At the r2SCAN meta-GGA level, Ag14ZnSb (space group Amm2) shows an Ag 4d contribution to N(EF) in states per eV per Ag atom of 0.035, a Zn 3d contribution to N(EF) in states per eV per Zn atom of 0.005, a Sb 5s contribution to N(EF) in states per eV per Sb atom of 0.052 and a Sb 5p contribution to N(EF) in states per eV per Sb atom of 0.43.

According to r2SCAN+rVV10, CuSn2Sb3 (space group Cc) has a Cu 3d contribution to N(EF) in states per eV per Cu atom of 0.026, a Sn 5s contribution to N(EF) in states per eV per Sn atom of 0.019, a Sn 5p contribution to N(EF) in states per eV per Sn atom of 0.020, a Sb 5s contribution to N(EF) in states per eV per Sb atom of 0.008 and a Sb 5p contribution to N(EF) in states per eV per Sb atom of 0.058.

According to r2SCAN meta-GGA, LaIrP2 (space group R-3m) has a La 5d contribution to N(EF) in states per eV per La atom of 0.013, a La 4f contribution to N(EF) in states per eV per La atom of 0.001, an Ir 5d contribution to N(EF) in states per eV per Ir atom of 0.001 and a P 3p contribution to N(EF) in states per eV per P atom of 0.004.

At the r2SCAN meta-GGA level, FeAl (space group Imma) shows a Fe 3d contribution to N(EF) in states per eV per Fe atom of 0.60 and an Al 3p contribution to N(EF) in states per eV per Al atom of 0.12.

According to r2SCAN meta-GGA, BaAgIn3 (space group I4mm) has a Ba 5d contribution to N(EF) in states per eV per Ba atom of 0.46, an Ag 4d contribution to N(EF) in states per eV per Ag atom of 0.055, an In 5s contribution to N(EF) in states per eV per In atom of 0.068 and an In 5p contribution to N(EF) in states per eV per In atom of 0.38.

At the r2SCAN+rVV10 level, AuSn2Se4 (space group Cc) shows an Au 5d contribution to N(EF) in states per eV per Au atom of 0.090, a Sn 5s contribution to N(EF) in states per eV per Sn atom of 0.22, a Sn 5p contribution to N(EF) in states per eV per Sn atom of 0.037 and a Se 4p contribution to N(EF) in states per eV per Se atom of 0.24.

At the r2SCAN meta-GGA level, Sc3Ni2Ru (space group P4/mmm) shows a Sc 3d contribution to N(EF) in states per eV per Sc atom of 0.48, a Ni 3d contribution to N(EF) in states per eV per Ni atom of 0.47 and a Ru 4d contribution to N(EF) in states per eV per Ru atom of 0.31.

According to r2SCAN meta-GGA, Ca3AuZn3 (space group C2/m) has a Ca 3d contribution to N(EF) in states per eV per Ca atom of 0.67, an Au 5d contribution to N(EF) in states per eV per Au atom of 0.049 and a Zn 3d contribution to N(EF) in states per eV per Zn atom of 0.006.